Calculated properties

Formula  Space group  Method  Result  lab value
Ra2TiTaO6  I4/mmm, tetragonal  r2SCAN+U shifted to the HSE06 gap  refractive index at 589 nm (across c) 2.28; refractive index at 589 nm (along c) 2.22  -
Y2PoO2  I4/mmm, tetragonal  r2SCAN shifted to the HSE06 gap + SOC  refractive index at 589 nm (across c) 3.21; refractive index at 589 nm (along c) 2.64  -
SnP2O6  Cc  r2SCAN shifted to the HSE06 gap  refractive index at 589 nm (at 5° from c) 1.62; refractive index at 589 nm (nearly perpendicular to the bc plane) 1.67; refractive index at 589 nm (along b) 1.68  -
C12H32Er2O22  P-1, triclinic  r2SCAN+rVV10 shifted to the HSE06 gap  refractive index at 589 nm (at 30° from a) 1.57; refractive index at 589 nm (at 47° from c) 1.58; refractive index at 589 nm (at 43° from b) 1.61  -
BaAgBiS3  P2_1/m, monoclinic  r2SCAN+rVV10 shifted to the HSE06 gap  refractive index at 589 nm (perpendicular to the bc plane) 2.95; refractive index at 589 nm (along c) 3.01; refractive index at 589 nm (along b) 3.10  -
AgTaF6  P-31c, trigonal  r2SCAN shifted to the HSE06 gap  refractive index at 589 nm (across c) 1.54; refractive index at 589 nm (along c) 1.56  -
wurtzite BeSe  P63mc  r2SCAN shifted to the HSE06 gap  refractive index at 589 nm (across c) 2.42; refractive index at 589 nm (along c) 2.45  -
CsKNp2O7  P4/mmm, tetragonal  r2SCAN shifted to the HSE06 gap  refractive index at 589 nm (across c) 2.21; refractive index at 589 nm (along c) 2.15  -
Li2CrF6  P2_1/c, monoclinic  r2SCAN+U shifted to the HSE06 gap  refractive index at 589 nm (at 48° from a) 1.60; refractive index at 589 nm (along b) 1.64; refractive index at 589 nm (at 21° from c) 1.67  -
C14H14F2N2NiO10S2  P-1, triclinic  r2SCAN+rVV10 shifted to the HSE06 gap  refractive index at 589 nm (at 22° from b) 1.54; refractive index at 589 nm (at 31° from a) 1.85; refractive index at 589 nm (at 24° from c) 1.90  -
Bi3NF6  Pbcm, orthorhombic  r2SCAN shifted to the HSE06 gap  refractive index at 589 nm (along a) 2.02; refractive index at 589 nm (along b) 2.09; refractive index at 589 nm (along c) 2.00  -
AlCrTaO6  P4_2nm, tetragonal  r2SCAN+U shifted to the HSE06 gap  refractive index at 589 nm (across c) 2.73; refractive index at 589 nm (along c) 2.97  -
Ca2SiO4  C2/c  r2SCAN shifted to the HSE06 gap  refractive index at 589 nm (at 7° from c) 1.71; refractive index at 589 nm (along b) 1.72; refractive index at 589 nm (nearly perpendicular to the bc plane) 1.73  Ca2SiO4 (phase not stated): refractive index 1.724 (at 589 nm, in the basal plane, uniaxial positive form)
NaU2O2Br6  Immm, orthorhombic  r2SCAN+rVV10 shifted to the HSE06 gap  refractive index at 589 nm (along a) 1.98; refractive index at 589 nm (along b) 1.09; refractive index at 589 nm (along c) 2.00  -
C7H4CoO2S  C2/c, monoclinic  r2SCAN+rVV10 shifted to the HSE06 gap  refractive index at 589 nm (along c) 1.90; refractive index at 589 nm (along b) 1.95; refractive index at 589 nm (perpendicular to the bc plane) 2.07  -
Sr2YSbO6  P21/c  r2SCAN shifted to the HSE06 gap  refractive index at 589 nm (nearly perpendicular to the ab plane) 1.89; refractive index at 589 nm (along b) 1.89; refractive index at 589 nm (at 4° from a) 1.90  -
SrCaLaSbO6  P-1, triclinic  r2SCAN shifted to the HSE06 gap  refractive index at 589 nm (at 11° from c) 1.90; refractive index at 589 nm (at 43° from a) 1.92; refractive index at 589 nm (at 42° from b) 1.93  -
EuCuTeF  P4/nmm, tetragonal  r2SCAN shifted to the HSE06 gap  refractive index at 589 nm (across c) 2.85; refractive index at 589 nm (along c) 2.71  -
RbCu2SnCl8  P-1, triclinic  r2SCAN+rVV10 shifted to the HSE06 gap  refractive index at 589 nm (at 10° from b) 1.67; refractive index at 589 nm (nearly perpendicular to the ab plane) 1.70; refractive index at 589 nm (nearly perpendicular to the bc plane) 1.89  -
AcInO2Se  P2_1/m, monoclinic  r2SCAN shifted to the HSE06 gap  refractive index at 589 nm (at 20° from c) 2.11; refractive index at 589 nm (along b) 2.12; refractive index at 589 nm (at 23° from a) 2.31  -
Ra2OAtF  C2/m, monoclinic  r2SCAN shifted to the HSE06 gap + SOC  refractive index at 589 nm (at 24° from c) 1.95; refractive index at 589 nm (along b) 1.99; refractive index at 589 nm (at 53° from a) 2.00  -
KV6O11  P21  r2SCAN+U shifted to the HSE06 gap  refractive index at 589 nm (at 17° from a) 3.05; refractive index at 589 nm (along b) 2.77; refractive index at 589 nm (at 46° from c) 3.20  -
PbMgF4  Cmc21  r2SCAN shifted to the HSE06 gap + SOC  refractive index at 589 nm (along a) 1.71; refractive index at 589 nm (along b) 1.68; refractive index at 589 nm (along c) 1.72  -
C2H6MgO6  Pbca  r2SCAN+rVV10 shifted to the HSE06 gap  refractive index at 589 nm (along a) 1.46; refractive index at 589 nm (along b) 1.60; refractive index at 589 nm (along c) 1.58  -
PbZr(PO4)2  C2/m  r2SCAN shifted to the HSE06 gap  refractive index at 589 nm (along b) 1.78; refractive index at 589 nm (at 23° from a) 1.82; refractive index at 589 nm (at 25° from c) 1.85  -
Cs3Pb2P7O21  P-1, triclinic  r2SCAN shifted to the HSE06 gap  refractive index at 589 nm (at 40° from b) 1.66; refractive index at 589 nm (at 37° from a) 1.66; refractive index at 589 nm (at 41° from c) 1.68  -
C22H16Cl2CuN8O8  P-1, triclinic  r2SCAN+rVV10 shifted to the HSE06 gap  refractive index at 589 nm (at 42° from b) 1.53; refractive index at 589 nm (at 39° from c) 1.95; refractive index at 589 nm (nearly perpendicular to the bc plane) 2.09  -
Nd2OsO5  I4/m, tetragonal  r2SCAN shifted to the HSE06 gap  refractive index at 589 nm (across c) 2.30; refractive index at 589 nm (along c) 2.90  -
BaSeO3  P2_1/m, monoclinic  r2SCAN shifted to the HSE06 gap  refractive index at 589 nm (at 17° from c) 1.76; refractive index at 589 nm (along b) 1.88; refractive index at 589 nm (at 34° from a) 1.90  -
C7H8N2O3  Pnma, orthorhombic  r2SCAN+rVV10 shifted to the HSE06 gap  refractive index at 589 nm (along a) 2.28; refractive index at 589 nm (along b) 1.54; refractive index at 589 nm (along c) 2.71  -
Ag2PbGeS4  Ama2, orthorhombic  r2SCAN shifted to the HSE06 gap + SOC  refractive index at 589 nm (along a) 3.26; refractive index at 589 nm (along b) 3.11; refractive index at 589 nm (along c) 3.14  -
C12H28B10Si2  C2/m, monoclinic  r2SCAN+rVV10 shifted to the HSE06 gap  refractive index at 589 nm (at 4° from c) 1.65; refractive index at 589 nm (along b) 1.65; refractive index at 589 nm (nearly perpendicular to the bc plane) 1.88  -